Computed values

* ZnTe, Te-site P: DD-RSH-CAM ε(0/-) − Ev 0.07 eV, Ec − ε(0/-) 2.73 eV [lab value: ZnTe (F-43m): defect level above the valence band = 63 meV, or 0.063 eV (for P, acceptor, anion site), defect level above the valence band = 63.5 meV, or 0.0635 eV (for P, acceptor)]
* triclinic C13H20N2O (space group P-1), vacant H site, Wyck. 2i, x/a = 0.09, y/b = 0.23, z/c = 0.51: r²SCAN+rVV10 with HSE06 band edges ε(+/0) − Ev 0.71 eV, Ec − ε(+/0) 4.58 eV, ε(0/-) − Ev 3.90 eV, Ec − ε(0/-) 1.38 eV
* La3InO6 (space group Cmc21), Zr on La's site, site 8b at 0.2 0.39 0.04: r²SCAN with HSE06 band edges (remark: further charges may be stable) ε(+/-) − Ev 3.56 eV, Ec − ε(+/-) 0.72 eV
* orthorhombic Mg2GaSbN4 (space group Pmn2_1), Sb-site Si: HSE06 (remark: further charges may be stable) ε(+/0) − Ev 0.14 eV, Ec − ε(+/0) 2.50 eV, ε(0/-) − Ev 0.89 eV, Ec − ε(0/-) 1.76 eV
* tetragonal MgCdZn2Se4 (space group I-42m), Mg-site Cr: r²SCAN+rVV10 with HSE06 band edges ε(2+/+) − Ev 0.08 eV, Ec − ε(2+/+) 2.35 eV, ε(+/0) − Ev 1.00 eV, Ec − ε(+/0) 1.44 eV, ε(0/-) − Ev 2.27 eV, Ec − ε(0/-) 0.16 eV
* orthorhombic Ga2S3 (space group Imm2), Ga-site Zn: r²SCAN with HSE06 band edges (remark: further charges may be stable) ε(0/-) − Ev 0.82 eV, Ec − ε(0/-) 1.76 eV
* BaZn2O3 (space group Immm), Zn on Ba's site: r²SCAN with HSE06 band edges (remark: further charges may be stable) ε(0/2-) − Ev 2.76 eV, Ec − ε(0/2-) 0.39 eV
* zircon-type ScPO4 (space group I41/amd), C on O's site: HSE06 (remark: further charges may be stable) ε(4+/2+) − Ev 1.91 eV, Ec − ε(4+/2+) 4.79 eV, ε(2+/+) − Ev 2.22 eV, Ec − ε(2+/+) 4.48 eV, ε(+/0) − Ev 2.75 eV, Ec − ε(+/0) 3.95 eV
* trirutile Li2GeF6, F-site S, Wyckoff 8j, x = 0.31, y = 0.31, z = 0.35: r²SCAN with HSE06 band edges (remark: further charges may be stable) ε(3+/2+) − Ev 2.12 eV, Ec − ε(3+/2+) 6.70 eV, ε(2+/+) − Ev 3.11 eV, Ec − ε(2+/+) 5.70 eV, ε(+/0) − Ev 3.37 eV, Ec − ε(+/0) 5.44 eV
* triclinic Bi7Ta3O18 (space group P1), interstitial H atom: r²SCAN with HSE06 band edges ε(+/-) − Ev 2.73 eV, Ec − ε(+/-) 0.94 eV
* triclinic SrWON2 (space group P1), vacant W site, site at 0.64 0.62 0.11, multiplicity 1, Wyckoff letter a: r²SCAN with HSE06 band edges (remark: further charges may be stable) ε(2+/2-) − Ev 1.37 eV, Ec − ε(2+/2-) 0.04 eV
* Bi2GeO5 (space group Cmc21), Cl on O's site, site 8b at 0.1 0.17 0.41: HSE06 ε(+/-) − Ev 2.73 eV, Ec − ε(+/-) 1.06 eV
* clinobarylite (BaBe2Si2O7), O self-interstitial: r²SCAN with HSE06 band edges ε(-/2-) − Ev 3.51 eV, Ec − ε(-/2-) 4.13 eV
* orthorhombic RhSbS3 (space group Pnma), vacant S site, 4c site (0.17, 0.25, 0.49): r²SCAN with HSE06 band edges ε(2+/0) − Ev 0.30 eV, Ec − ε(2+/0) 0.94 eV, ε(0/2-) − Ev 0.74 eV, Ec − ε(0/2-) 0.50 eV
* rock-salt CdS (space group Fm-3m), S-site Cl: r²SCAN with HSE06 band edges (remark: Its formation energy is below zero at every Fermi level, so either the crystal takes up this defect in bulk, or a competing phase that would limit it isn't listed) ε(+/0) − Ev 1.23 eV, Ec − ε(+/0) 0.00 eV [lab value: CdS (P63mc): defect level below the conduction band = 32.7 meV (for Cl, donor, S site)]
* monoclinic Cu2CdGeSeS3 (space group Cm), Cd-site Li: r²SCAN with HSE06 band edges ε(0/-) − Ev 0.07 eV, Ec − ε(0/-) 1.34 eV
* sulvanite Cu3NbS4, Cu-site Tm: r²SCAN with HSE06 band edges (remark: 4f levels left out) ε(2+/+) − Ev 1.15 eV, Ec − ε(2+/+) 1.48 eV, ε(+/0) − Ev 1.81 eV, Ec − ε(+/0) 0.82 eV, ε(0/-) − Ev 2.41 eV, Ec − ε(0/-) 0.22 eV
* clinopyroxene CaMgGe2O6, vacant Ge site: HSE06 (remark: further charges may be stable) ε(2+/+) − Ev 0.68 eV, Ec − ε(2+/+) 4.49 eV, ε(+/0) − Ev 1.38 eV, Ec − ε(+/0) 3.79 eV, ε(0/-) − Ev 2.53 eV, Ec − ε(0/-) 2.64 eV
* hexagonal CaZnOS (space group P6_3mc), S-site N: HSE06 ε(0/-) − Ev 1.15 eV, Ec − ε(0/-) 2.89 eV
* Zn2Ge2As3P (space group C2), C on P's site: HSE06 ε(0/-) − Ev 0.02 eV, Ec − ε(0/-) 1.33 eV
* beta-Ga2O3 (space group C2/m), O-site C adjacent to an interstitial Li atom: HSE06 (remark: the host may rearrange around C_O–Li_i(+3); the host may rearrange around C_O–Li_i(+4)) ε(4+/3+) − Ev 1.78 eV, Ec − ε(4+/3+) 2.40 eV
* MgCdSi2P4 (space group I-4), interstitial H: r²SCAN with HSE06 band edges ε(+/-) − Ev 1.54 eV, Ec − ε(+/-) 0.57 eV
* InGa7O12 (space group P-1), Mg on In's site: DD-RSH-CAM (remark: further charges may be stable) ε(0/-) − Ev 2.23 eV, Ec − ε(0/-) 3.19 eV
* orthorhombic ordered W0.5Mo0.5O3 (space group Amm2), O-site Cl, 4e Wyckoff site, (x, y, z) = (0.5, 0.24, 0.34): DD-RSH-CAM (remark: further charges may be stable) ε(+/0) − Ev 2.82 eV, Ec − ε(+/0) 0.82 eV